DFT results

At the r2SCAN+SOC level, Nb₄FeCo (I422, #97) shows an orbital moments (spins along c, Fe) of 0.065 μB, an orbital moments (spins along c, Co) of 0.068 μB, an orbital moments (spins along a, Fe) of 0.044 μB and an orbital moments (spins along a, Co) of 0.051 μB. According to r2SCAN+SOC, Y₂CoIn (P4/mmm, #123) has an orbital moments (spins along c, Co) of 0.058 μB, an orbital moments (spins along a, Co) of 0.064 μB and an orbital moments (spins along a, In) of -0.002 μB. According to r2SCAN+SOC, Ti₃Mn₂Ir (P4/mmm, #123) has an orbital moments (spins along a, Ir) of 0.014 μB. According to r2SCAN+SOC, Y₃Fe₇Ni₂ (R-3m, #166) has an orbital moments (spins along c, Ni) of 0.039 μB and an orbital moments (spins along a, Ni) of 0.056 μB. At the r2SCAN+SOC level, Mn₂Co₂RhIrAl₂ (P-4m2, #115) shows an orbital moments (spins along [110], Al) of 0.004 μB. According to r2SCAN+SOC, Ti₂Co₂Au (P4/mbm, #127) has an orbital moments (spins along a, Ti) of -0.003 μB. According to r2SCAN+SOC, Hf₃Fe₄P₄ (Immm, #71) has an orbital moments (spins along c, Fe) of 0.061 μB. According to r2SCAN+SOC, Ni2Pd8Al (C2/m) has an orbital moments (spins along b, Ni) of 0.072 μB. According to r2SCAN+SOC, Ni₂PtZn (I-4m2, #119) has an orbital moments (spins along a, Pt) of 0.059 μB. At the r2SCAN+SOC level, LaMnNiSi₂ (I-4m2, #119) shows an orbital moments (spins along c, Ni) of 0.021 μB and an orbital moments (spins along a, Ni) of 0.022 μB. At the r2SCAN+SOC level, Na₂InCrO₄ (P2/m, #10) shows an orbital moments (spins along b, Cr) of -0.024 μB. At the r2SCAN+SOC level, ScCrAs₂ (R-3m, #166) shows an orbital moments (spins along c, Sc) of -0.001 μB. According to r2SCAN+SOC, CaNi₂Pt (R-3m, #166) has an orbital moments (spins along c, Ni) of 0.037 μB. At the r2SCAN+SOC level, CrFe₁₄Co (Cmmm, #65) shows an orbital moments (spins along c, Co) of 0.061 μB and an orbital moments (spins along a, Co) of 0.064 μB. According to r2SCAN+SOC, RaCrN3 (P21/m) has an orbital moments (spins along [1 0 0.16], Cr) of -0.011 μB. According to r2SCAN+SOC, WCoNi (Imm2) has an orbital moments (spins along c, W) of 0.000 μB, an orbital moments (spins along c, Co) of 0.108 μB and an orbital moments (spins along c, Ni) of 0.027 μB. According to r2SCAN+SOC, NbFeRhPt (Pmmm, #47) has an orbital moments (spins along a, Pt) of 0.015 μB. At the r2SCAN+SOC level, TiWMnFe (F-43m, #216) shows an orbital moments (spins along c, Fe) of 0.042 μB and an orbital moments (spins along a, Fe) of 0.042 μB. According to r2SCAN+SOC, CrNbO₄ (C2/m, #12) has an orbital moments (spins along b, Cr) of -0.029 μB. According to r2SCAN+SOC, Rb₂Hg(HF₂)F₄ (C2/m, #12) has an orbital moments (spins along [0.42 −0.01 1], Hg) of 0.063 μB and an orbital moments (spins along [0.02 1 0.04], Hg) of 0.064 μB. According to r2SCAN+SOC, Rh₂CrGa (I4/mmm, #139) has an orbital moments (spins along [0 1 0.10], Rh) of 0.011 μB and an orbital moments (spins along a, Rh) of 0.003 μB. At the r2SCAN+SOC level, Na₃VBr₆ (C2, #5) shows an orbital moments (spins along b, V) of -0.031 μB. According to r2SCAN+SOC, La₂FeIr₄P₃ (P-4m2, #115) has an orbital moments (spins along a, Fe) of 0.092 μB and an orbital moments (spins along b, Fe) of 0.101 μB. At the r2SCAN+SOC level, Nb₄VSn₂ (R-3m, #166) shows an orbital moments (spins along c, V) of -0.018 μB and an orbital moments (spins along a, V) of -0.036 μB. According to r2SCAN+SOC, Mn₂CoSi (Pmmm, #47) has an orbital moments (spins along c, Co) of 0.046 μB and an orbital moments (spins along a, Co) of 0.037 μB. At the r2SCAN+SOC level, Fe4CoB2P (I4/mcm) shows an orbital moments (spins along c, Co) of 0.058 μB and an orbital moments (spins along a, Co) of 0.067 μB. At the r2SCAN+SOC level, Fe₄CoGa₂ (R-3m, #166) shows an orbital moments (spins along c, Co) of 0.050 μB and an orbital moments (spins along a, Co) of 0.080 μB. According to r2SCAN+SOC, Fe₂RhAu (I4/mmm, #139) has an orbital moments (spins along c, Au) of 0.050 μB and an orbital moments (spins along a, Au) of 0.049 μB. At the r2SCAN+SOC level, Ir₂VAl (P4/mmm, #123) shows an orbital moments (spins along [1 −1 0], Ir) of 0.008 μB, an orbital moments (spins along [1 −1 0], V) of 0.016 μB, an orbital moments (spins along c, Ir) of -0.002 μB and an orbital moments (spins along c, V) of 0.028 μB. At the r2SCAN+SOC level, Fe₃Ni₂Pd₃ (Pmmm, #47) shows an orbital moments (spins along b, Ni) of 0.051 μB. According to r2SCAN+SOC, NbFe₂Ru (F-43m, #216) has an orbital moments (spins along a, Nb) of -0.011 μB and an orbital moments (spins along a, Ru) of 0.021 μB. At the r2SCAN+SOC level, V₄Fe₂N (Fd-3m, #227) shows an orbital moments (spins along a, Fe) of 0.033 μB.